First-principles data

At the HSE06 hybrid DFT level, L12 PdCu3 in Pm-3m shows a unit cell volume (Z = 1) of 51.20 Å³ and a volume per atom of 12.80 Å³.
At the GGA-PBE level, Mn8CN in Fm-3m (remark: doubtful) shows a unit cell volume (40 atoms) of 424.2 Å³.